{"compound": "MgV4Rh5", "space_group": "P4/mmm", "method": "r2SCAN", "number of 3d electrons per vanadium atom in filled states": 3.8, "occupied V 3d band centre relative to EF [eV]": -2.25, "number of 4d electrons per rhodium atom in filled states": 8.3, "occupied Rh 4d band centre relative to EF [eV]": -3.15}
{"compound": "Pd3TeSSe4", "space_group": "P3m1", "system": "+1.5% biaxial strain in the (0001) plane", "method": "r2SCAN-L", "density of states within about 0.2 eV of the Fermi energy [states/eV per atom]": 0.439}
{"compound": "Ta2V3N5", "space_group": "P-6m2", "method": "SevenNet-l3i5 (machine-learned potential)", "enthalpy of formation [eV/atom]": -0.95}
{"compound": "Zn2Cu", "space_group": "P4/nmm", "system": "same cell size and shape as Ag2Cu", "method": "r2SCAN", "softest optical mode frequency at q = 0 (negative if unstable) [cm-1]": 31.86}